formula; case; method; Eb of one added He atom [eV]; ΔV on adding one He atom [Å³]; change in total magnetization of the cell upon insertion of one He atom [μB]
Zn₂SiO₄-IV; Heᵢ defect; r2SCAN meta-GGA; -1.02; 3.8; 0.00